{"formula": "RhNi2Cu2Al5 intermetallic", "sg": "P4mm, #99", "case": "(001) plane strained biaxially by -1%", "xc": "HSE06 hybrid DFT", "calculated E_g [eV]": 0.00}
{"formula": "strontium magnesium tin nitride SrMg3SnN4", "sg": "Cm, #8", "case": "(001) plane strained biaxially by +0.75%", "xc": "WC", "calculated E_g [eV]": 1.03}
{"formula": "CuIn3Sb2Te2", "sg": "P-4m2", "xc": "HISS", "calculated E_g [eV]": 0.91}
{"formula": "Ba4SbAsI2", "sg": "P2/m", "xc": "HSE06 hybrid DFT", "calculated E_g [eV]": 1.49}
{"formula": "Rb2SrPbCl6", "sg": "P21/c", "xc": "HSE06 hybrid DFT", "calculated E_g [eV]": 5.41}
{"formula": "Cs7KTl4Mn4Br12Cl12", "sg": "Cm, #8", "xc": "HSE06 hybrid DFT", "calculated E_g [eV]": 0.94}
{"formula": "tantalum oxide Ta6O7", "sg": "Fm-3m, #225", "xc": "HSE06 hybrid DFT", "calculated E_g [eV]": 0.00}
{"formula": "BaIr2GaP", "sg": "I4mm", "xc": "r2SCAN meta-GGA", "calculated E_g [eV]": 0.00}
{"formula": "rubidium potassium silver fluoride Rb2KAgF6", "sg": "I4/m, #87", "xc": "HSE06 hybrid DFT", "calculated E_g [eV]": 3.07}
{"formula": "RhNi intermetallic", "sg": "P4/mmm, #123", "xc": "MVS", "calculated E_g [eV]": 0.00}
{"formula": "calcium lanthanum manganese oxide Ca2LaMn2O7", "sg": "I4/mmm, #139", "xc": "HSE06 hybrid DFT", "calculated E_g [eV]": 0.00}
{"formula": "titanium osmium telluride TiOsTe", "sg": "F-43m, #216", "xc": "BLYP", "remark": "doubtful: the gap is so narrow that the bands may be crossed or inverted", "calculated E_g [eV]": 0.05}